At the r2SCAN level, Ba2BiV3O11 (P21/c) shows a single-crystal elastic constant C44 of 14.1 GPa, a single-crystal elastic constant C55 of 19.4 GPa, a single-crystal elastic constant C66 of 25.4 GPa, a single-crystal elastic constant C15 of 15.4 GPa, a single-crystal elastic constant C25 of -0.4 GPa and a single-crystal elastic constant C35 of -5.8 GPa.

According to r2SCAN, Sc3PtGa2AlGe2 (Amm2) has a single-crystal elastic constant C44 of 48.4 GPa, a single-crystal elastic constant C55 of 87.8 GPa and a single-crystal elastic constant C66 of 78.0 GPa.

At the r2SCAN level, Ca2InSi (P21/m) shows a single-crystal elastic constant C11 of 83.3 GPa, a single-crystal elastic constant C12 of 23.8 GPa, a single-crystal elastic constant C13 of 25.1 GPa, a single-crystal elastic constant C22 of 101 GPa, a single-crystal elastic constant C23 of 24.3 GPa and a single-crystal elastic constant C33 of 70.7 GPa.

At the r2SCAN level, MgBeS2 (Cm) shows a single-crystal elastic constant C46 of 10.1 GPa.

At the r2SCAN+rVV10 level, RbTbCdTe3 (Cmcm) shows a single-crystal elastic constant C44 of 5.0 GPa, a single-crystal elastic constant C55 of 19.2 GPa and a single-crystal elastic constant C66 of 16.3 GPa.

At the r2SCAN level, double perovskite La2ZnPtO6 shows a single-crystal elastic constant C44 of 70.0 GPa, a single-crystal elastic constant C55 of 56.7 GPa, a single-crystal elastic constant C66 of 61.0 GPa, a single-crystal elastic constant C15 of -8.0 GPa, a single-crystal elastic constant C25 of -5.3 GPa and a single-crystal elastic constant C35 of 8.8 GPa.

At the r2SCAN level, LuNiGe2 (Immm) shows a single-crystal elastic constant C11 of 197 GPa, a single-crystal elastic constant C12 of 55.6 GPa, a single-crystal elastic constant C13 of 94.4 GPa, a single-crystal elastic constant C22 of 254 GPa, a single-crystal elastic constant C23 of 59.0 GPa and a single-crystal elastic constant C33 of 187 GPa.

According to r2SCAN+U, CoSO4 (P3121) has a single-crystal elastic constant C11 of 39.4 GPa, a single-crystal elastic constant C12 of 17.6 GPa, a single-crystal elastic constant C13 of 20.2 GPa, a single-crystal elastic constant C33 of 75.8 GPa, a single-crystal elastic constant C44 of 16.7 GPa and a single-crystal elastic constant C14 of -0.6 GPa.

According to r2SCAN, KNa2GaO3 (Pnma) has a single-crystal elastic constant C11 of 117 GPa, a single-crystal elastic constant C12 of 46.7 GPa, a single-crystal elastic constant C13 of 35.4 GPa, a single-crystal elastic constant C22 of 121 GPa, a single-crystal elastic constant C23 of 39.3 GPa and a single-crystal elastic constant C33 of 93.8 GPa.

At the r2SCAN level, Ca6Al3Si8N18 (P1) shows a single-crystal elastic constant C24 of -6.7 GPa, a single-crystal elastic constant C25 of -6.4 GPa, a single-crystal elastic constant C26 of -7.5 GPa, a single-crystal elastic constant C34 of -1.8 GPa, a single-crystal elastic constant C35 of 6.1 GPa and a single-crystal elastic constant C36 of -4.2 GPa.

According to r2SCAN, TiNi4Ir (C2/m) has a single-crystal elastic constant C46 of -43.0 GPa.

According to r2SCAN, La2Pd3AuP4 (P-4m2) has a single-crystal elastic constant C11 of 178 GPa, a single-crystal elastic constant C12 of 94.7 GPa, a single-crystal elastic constant C13 of 96.7 GPa, a single-crystal elastic constant C33 of 194 GPa, a single-crystal elastic constant C44 of 54.9 GPa and a single-crystal elastic constant C66 of 31.0 GPa.